Simulation summary

Task: estimate the HSE06+SOC result for BaIn$_2$ [Imma].
Answer: undoped Seebeck coefficient (300 K) 1 μV/K, undoped Seebeck coefficient (600 K) 2 μV/K and undoped Seebeck coefficient (900 K) 4 μV/K

Task: estimate the DFT-HSE06 result for KLi$_3$Ti$_2$F$_{12}$ [R$\bar{3}$c].
Answer: theoretical least direct gap 7.17 eV

Q: What does DFT-PBEsol give for Sn$_5$Ge$_2$Si$_3$ [R3m] (at 1 gigapascals)?
A: The lowest optical phonon at the zone centre (negative if imaginary) is 26.00 cm⁻¹.

Task: estimate the DFT-r2SCAN result for non-crystalline Si$_{32.9}$B$_{5.2}$Al$_2$O$_{26.3}$N$_{33.5}$ (remark: a learned potential made the glass).
Answer: static dielectric constant 6.333

Q: What does DFT-HSE06 give for Sr2VMoO6 [Fmm2]?
A: The theoretical least direct gap is 1.34 eV.

Task: estimate the DFT-PBEsol result for BeHg2ZnTe4 [R3m] (+1.2% biaxial strain in the (10-10) plane).
Answer: volume 30 Å³ per atom

When CaI2 (P-3m1) is measured, the band gap is 6.0 eV.
Task: estimate the G₀W₀@PBE result for CaI$_2$ (calcium iodide) [P$\bar{3}$m1] (r2SCAN+rVV10 optimized structure).
Answer: theoretical band gap 5.8 eV

Q: What does r2SCAN+rVV10 give for Cs$_6$BaBr$_8$ [R$\bar{3}$]?
A: The energy above hull is 52 meV/atom, the cohesive energy is 3.36 eV/atom and the density is 3.91 g/cm³.

Q: What does DFT-r2SCAN give for the (211) facet of Ta$_2$Ge [I4/mcm]?
A: The surface energy is 2.2 J/m².

Q: What does BLYP+SOC give for Mg$_4$PdAl [I422]?
A: The formation energy is -0.4 eV per atom.

Q: What does r2SCAN+rVV10 give for the (010) facet of Sc(NH$_3$)Br$_3$ [P$\bar{1}$] (top layer Br, then Br and H, from the bulk band edges)?
A: The surface ionization energy is 7.5 eV.

Task: estimate the DFT-r2SCAN result for La$_2$Cu$_2$SnGe [P$\bar{6}$m2].
Answer: absorption of a small sphere in water (400 to 700 nm) 16 μm²/μm³ and absorption of a small sphere in water (700 to 1350 nm) 5.3 μm²/μm³